formula  symmetry  theory  result
InRu3Nb2  P4/mmm  hybrid DFT (HSE06)  cell volume (6 atoms) 94.64 Å³
Zr2AgCd  Fm-3m  DFT-PBE  unit cell volume (Z = 4) 338.9 Å³